Simulation summary

According to r2SCAN+rVV10, niobium tetrafluoride (space group I4/mmm) has a rigidity modulus of 38.7 GPa, a Young's modulus E of 95.3 GPa, a lateral contraction ratio ν of 0.23, a volumetric mass density of 4.29 g/cc, a B of 36.7 GPa and a universal elastic anisotropy index of 9.0. Experiment gives it a density of 4.01 g/cm³ (powder, directly observed density).

According to r²SCAN, Mn1 Te2 Ti6 (space group P-62m) has a rigidity modulus of 53.4 GPa, a Young's modulus E of 138 GPa, a lateral contraction ratio ν of 0.30, a volumetric mass density of 6.25 g/cc, a B of 111 GPa and a universal elastic anisotropy index of 0.42.

At the r²SCAN level, Ta2Ru3 (space group I4/mmm) shows a rigidity modulus of 90.8 GPa, a Young's modulus E of 243 GPa, a lateral contraction ratio ν of 0.34, a volumetric mass density of 14.1 g/cc, a B of 251 GPa and a universal elastic anisotropy index of 0.42.

At the r²SCAN level, As1 Na1 Sr1 (space group P-62m) shows a rigidity modulus of 29 GPa and a Young's modulus E of 69 GPa.

At the r²SCAN level, Au1 Sr2 Zn1 (space group P21/m) shows a rigidity modulus of 13.3 GPa, a Young's modulus E of 35.2 GPa, a lateral contraction ratio ν of 0.32, a volumetric mass density of 5.99 g/cc, a B of 32.9 GPa and a universal elastic anisotropy index of 0.32.

According to r²SCAN, Hf1 Mo1 V4 (space group F-43m) has a rigidity modulus of 25.3 GPa, a Young's modulus E of 72.7 GPa, a lateral contraction ratio ν of 0.44, a volumetric mass density of 8.79 g/cc, a B of 187 GPa and a universal elastic anisotropy index of 0.06.

According to r2SCAN+rVV10, Ba1 Cu1 Sb2 (space group Cmcm) has a rigidity modulus of 24 GPa and a Young's modulus E of 62 GPa.

According to r²SCAN, Hf2ZrNiRh2Al3 (space group Amm2) has a rigidity modulus of 63.0 GPa, a Young's modulus E of 167 GPa, a lateral contraction ratio ν of 0.33, a volumetric mass density of 8.89 g/cc, a B of 162 GPa and a universal elastic anisotropy index of 1.6.

According to r2SCAN+rVV10, SrCaP2 (space group P-62m) has a rigidity modulus of 34 GPa and a Young's modulus E of 84 GPa.

At the r²SCAN level, zirconium germanate (space group I41/amd) shows a rigidity modulus of 89 GPa and a Young's modulus E of 235 GPa.

According to r²SCAN, Ti4GaAlC2 (space group P-6m2) has a rigidity modulus of 122 GPa, a Young's modulus E of 287 GPa, a lateral contraction ratio ν of 0.18, a volumetric mass density of 4.72 g/cc, a B of 148 GPa and a universal elastic anisotropy index of 0.02.

According to r²SCAN, Cs2 Cu3 F12 Sn1 (space group P21/c) has a rigidity modulus of 18.9 GPa, a Young's modulus E of 47.6 GPa, a lateral contraction ratio ν of 0.26, a volumetric mass density of 4.52 g/cc, a B of 32.1 GPa and a universal elastic anisotropy index of 0.38.